{"compound": "C12H8AgF6N6P", "space_group": "P-1", "method": "r²SCAN+rVV10", "band-gap shift per unit pressure [meV/GPa]": -131, "calculated ∂E_g/∂(ln V) [eV]": 2.01, "calculated direct band gap deformation potential ∂E_g,dir/∂ln V [eV]": 1.75, "bulk modulus (K) [GPa]": 15.4}